Simulation summary

With PET-MAD-S 1.6+D3(BJ) (machine-learned potential), we obtain for In4AlGaAs6 in Cm a volume of the conventional unit cell of 624.8 Å³ and a number of formula units Z of 2.
With LDA, we obtain for BiSbSeTe2 in No. 10 a unit-cell volume of 300.6 Å³ and a number of formula units Z of 2.
Calculations on Cu2TiO3 in No. 12 with r²SCAN yield a volume of the conventional unit cell (Z = 4) of 275.0 Å³ and a volume per atom of 11.46 Å³.
Calculations on K2TlTaSe4 in No. 121 with r²SCAN yield a unit cell volume (16 atoms) of 515.0 Å³.